Calculated properties

TlICl (space group P21/c); r²SCAN+rVV10; ρ 5.60 g cm⁻³; cohesive energy per atom 2.50 eV per atom
GeTa2O7 (space group Cc); PBE; ρ 7.04 g cm⁻³; energy relative to the most stable decomposition products 35 meV per atom; cohesive energy per atom 6.61 eV per atom
Mg3Hg4Pb (space group Im-3m); r²SCAN; ΔHf -0.08 eV per atom
TlRu2O4(PO4) (space group C2); r²SCAN; ρ 5.82 g cm⁻³; cohesive energy per atom 4.82 eV per atom
TmMn4Ge2 (space group P42/mnm), double counting: fixed, kelvin: 600; PBEsol+DMFT at 600 K with a fixed double counting (remark: 4f levels left out); magnetic-ion PDOS normalized to the total DOS at the poorer DMFT gap edge (0 when the gap is absent or determined by a wide band) 0.0 %
AgBr2 (space group C2/m); vdW-DF3-opt2; magnetization M 0.00 Bohr magnetons per atom
tetragonal palladium monoxide (space group P42/mmc), external pressure of 15 GPa; PBEsol (remark: doubtful); mean coefficient of linear thermal expansion at T = 300 K 3.076 ppm/°C; in-plane (⊥ c) coefficient of linear thermal expansion at 300 K 2.560 ppm/°C; αc at 300 K 4.109 ppm/°C; vs measured: PdO (tetragonal, P42/mmc) at ambient pressure: linear thermal expansion coefficient 6.7 10⁻⁶/K (along a, 293 to 1023 K), linear thermal expansion coefficient 7.7 10⁻⁶/K (along c, 293 to 1023 K)
ScH3 (scandium trihydride) (space group P63/mmc); r²SCAN; ΔHf -0.60 eV per atom
CaZn2P2 (space group P-3m1); r²SCAN; ρ 4.07 g cm⁻³; energy relative to the most stable decomposition products -105 meV per atom; cohesive energy per atom 3.21 eV per atom
NaBaLaCl6 (space group P3); r²SCAN; ΔHf -2.69 eV per atom
Cs2HgO2 (space group I4/mmm), carriers: electrons; a model fitted to full electron-phonon transport (PBEsol, on bands fitted to HSE06's, with spin-orbit coupling); maximum n-type power factor (direction-averaged, from a model fitted to full matrix elements) 4.4 μW/(cm K²)
wurtzite InN (space group P63mc), +2.4% biaxial strain in the (0001) plane; PBEsol on HSE06 bands with spin–orbit coupling; μn (directional avg., T = 300 K) 5149 cm2/V·s; average electron mobility μe parallel to the strain plane at 300 K 5626 cm2/V·s; 300 K electron mobility, perpendicular to the plane of strain 4196 cm2/V·s; μh (300 K, directional average) 78.99 cm2/V·s; μh,⊥ (⊥ to strained plane, T = 300 K) 138.7 cm2/V·s; vs measured: InN (wurtzite, P63mc): electron mobility 3200 cm²/(V s) (298 K, low doping); unstrained InN (wurtzite, P63mc): hole mobility 30 cm²/(V s) (300 K)
SrIr2B2 (space group Fddd); r²SCAN; ρ 10.72 g cm⁻³; energy relative to the most stable decomposition products -108 meV per atom; cohesive energy per atom 6.41 eV per atom; N(EF) 0.17 per eV per atom
VSbO4 (vanadium antimonate) (space group I41md), start: r²SCAN; G0W0 from r²SCAN; energy separation between spin-up and spin-down conduction band edges from one-shot GW on r2SCAN 0.33 eV; energy separation between the spin-up and spin-down valence band maxima in single-shot GW starting from r2SCAN 2.84 eV
WIr2Cu (space group P4/mmm); PBEsol; room-temperature resistivity 12.6 μΩ-cm
RuP4H4 (space group C2/m); HSE06; computed bandgap 0.00 eV
Ta14Re2PdSe2 (space group I4/mmm); r²SCAN; ρ 15.46 g cm⁻³; energy relative to the most stable decomposition products 32 meV per atom; cohesive energy per atom 7.44 eV per atom; N(EF) 0.49 per eV per atom
Be4Te3Se (space group P-43m); PBEsol; total (electronic + ionic) dielectric constant 8.6
potassium calcium fluoride fluoroperovskite (space group Pm-3m), temperature: 300; self-consistent phonons (a learned potential corrected by PBEsol, on DFT's structure as the potential relaxed it when warm); SCPH phonon stabilisation temperature with an interatomic potential corrected to PBEsol 930 K
Ga2GeO5 (space group C2/m); r²SCAN; high-frequency dielectric constant 3.39; wavenumber of the lowest optical phonon at the Γ point 101 cm^-1; highest Γ-point phonon frequency including LO–TO splitting 832 cm^-1
BaOsCl6 (space group R-3m); r²SCAN+rVV10; magnetization M 0.00 Bohr magnetons per atom
Gd(OH)3 (gadolinium(III) hydroxide) (space group P63/m); r²SCAN; ΔHf -2.06 eV per atom
GaN (gallium(III) nitride), -1% strain applied along the [0001] axis; PBEsol; softest optical mode frequency at q = 0 (negative if unstable) 138.4 cm^-1; direction-averaged lattice contribution to the thermal conductivity at 300 K 228.6 W m⁻¹ K⁻¹; lattice thermal conductivity perpendicular to the c axis at 300 K 228.2 W m⁻¹ K⁻¹; lattice thermal conductivity in the c direction at 300 K 229.3 W m⁻¹ K⁻¹; average κL at 300 K (isotopically pure) 310.7 W m⁻¹ K⁻¹; vs measured: GaN (P63mc): thermal conductivity 2 W/(cm K) (single crystal, 1e+18 carriers per cm³, in the basal plane, 298 K, n-type, laser flash); unstrained GaN (P63mc): thermal conductivity 200 W/(m K) (along c); unstrained GaN (wurtzite, P63mc): thermal conductivity 2 W/(cm K)
LuCuZnAs2 (space group P3m1); r²SCAN; K0 90 GPa